DFT results

- monoclinic HfO2 (space group P21/c), S on O's site next to a vacancy of Hf: HSE06 (remark: S_O–v_Hf(0) can rearrange into a lower defect; S_O–v_Hf can rearrange into a lower defect) metastable (0/1-) acceptor level above the valence band 3.70 eV, metastable (0/1-) acceptor level below the conduction band 1.99 eV
- AgSbTeO6 (space group P-31c), holes: r2SCAN+SOC (remark: The undoped crystal's own electrons and holes change the coefficient by 10 μV/K or more up to 10¹⁸ per cm³ at 600 K and up to 10²⁰ at 900 K, and the second set's often at heavier doping and lower temperature too. Those values, of which some even have their sign reversed, hang on the gap, and on giving electrons and holes the same relaxation time. r2SCAN usually makes a gap too narrow. HSE06 gives these bands a gap of 1.85 eV) absolute Seebeck coefficient S(T = 900 K) at doping level N = 1e+18 cm⁻³ -246 μV/K, absolute Seebeck coefficient S(T = 900 K) at doping level N = 1e+20 cm⁻³ 418 μV/K, absolute Seebeck coefficient S(T = 900 K) at doping level N = 1e+21 cm⁻³ 236 μV/K
- Ba2TiSnO6 (space group #225): r2SCAN Ti–O nearest-neighbor distance 1.98 Å, Sn–O nearest-neighbor distance 2.08 Å, Ba–O nearest-neighbor distance 2.87 Å
- CaNi4Sn2 (space group I4/mcm), dilute V solute: r2SCAN (remark: it replaces Sn) ΔH_sol at saturation 1.00 eV, misfit volume ΔV -7.6 Å³ per solute atom
- InGa3AlP4Sb (space group #6): PBEsol computed band gap Eg 0.0 eV
- Si2CGe (space group #42), -2.4% uniaxial strain along [001]: r2SCAN (remark: without LO-TO splitting) highest Γ-point phonon frequency 698 cm⁻¹
- KSn(C2O4)F (space group #14): r2SCAN+rVV10 vib. free energy (50 K) 90 meV per atom, vib. free energy (100 K) 87 meV per atom, vib. free energy (200 K) 74 meV per atom, vib. free energy (298 K) 53 meV per atom, vib. free energy (600 K) -42 meV per atom, vib. free energy (1000 K) -219 meV per atom
- Na2ThP2 (space group #164): DD-r2SCANH computed band gap Eg 2.3 eV
- Rb2ReO4 (space group #12): HSE06 computed band gap Eg 2.2 eV
- monolayer PdS2 on TaSe2: r2SCAN+rVV10 work of adhesion W_adh for rigid separation 0.286 J/m², vertical separation dz at the interface 3.169 Å, contact work function 5.602 eV, ΔE_vac on adding the sheet -0.159 eV
- Cu2MgSiSe4 (space group #121), at 300 K: r2SCAN phonon thermal conductivity (κph) 4.6 W/mK, lattice thermal conductivity κ_pure of isotopically pure material 4.6 W/mK, lattice thermal conductivity at a grain size of 100 nm 2.2 W/mK, thermal diffusivity due to phonons 2.6 mm²/s, CV per unit volume 1.74 MJ/(m³ K), anharmonic linewidth/frequency (heat-capacity-weighted, %) 2.2
- Rh3Te2 (space group #63): r2SCAN reflectance dip wavelength 550 nm, reflectivity at the dip 51 %
- CaPtIn2 (space group Cmcm), (010) surface, ending in Ca over 2 In: r2SCAN isotropic surface stress f (tensile positive) 0.4 N/m
- TiNb3Co7Pt (space group #160): PBEsol+DMFT largest long-lived d-shell local moment in the paramagnetic state 0.251 Bohr magnetons, maximum short-time (τ = 0) d-shell moment 1.759 Bohr magnetons, m*/m_band 1.376
- Sr2Au (space group #12): r2SCAN+rVV10 layer thickness d (between outermost atomic centres) 3.67 Å, bulk interlayer spacing 7.05 Å, shortest interatomic distance between layers 4.28 Å
- Ba3InGa3 (space group #12): r2SCAN EFG Vzz (In) -3.04 ×10²¹ V/m², EFG asymmetry parameter η at the In site 0.79, In quadrupolar coupling magnitude 56.7 MHz, highest In NQR frequency 8.95 MHz